First-principles data

Formula	Symmetry	Functional	Result
WPt2S2Se4	P3m1	rVV10	unit-cell volume 191.9 Å³; number of formula units Z 1
HgBe2ZnS2Se2	Cmm2	r2SCAN meta-GGA	unit-cell volume (16 atoms) 315.5 Å³
Na4Mn2Sc3RhO10	P-3m1	r2SCAN meta-GGA	cell volume V (20 atoms) 228.0 Å³
In4NP3	Amm2	DFT-LDA	unit cell volume (16 atoms) 355.9 Å³
CrUI6	C2/m	r2SCAN+U+rVV10	cell volume (16 atoms) 649.4 Å³
NbVReWS8	Pmm2	PBE+D3(BJ)	cell volume 204.4 Å³; number of atoms in the cell 12
Sc3YAl2N6	Cm	DFT (PBEsol)	cell volume V 311.5 Å³; number of atoms in the cell 24
rocksalt rubidium bromide	-	PET-OMAD-S (machine-learned potential)	volume of the conventional unit cell (8 atoms) 320.7 Å³
yttrium monochloride	R-3m	DFT-LDA	unit cell volume (hexagonal axes) 305.1 Å³; number of atoms in the cell 12
LiIrIn2	Fm-3m	r2SCAN meta-GGA	unit cell volume 272.0 Å³; number of atoms in the cell 16
HfWN	P4/nmm	r2SCAN meta-GGA	cell volume V 79.32 Å³; number of atoms in the cell 6
RaBe(PO4)F	Cc	r2SCAN+rVV10	unit cell volume (32 atoms) 410.9 Å³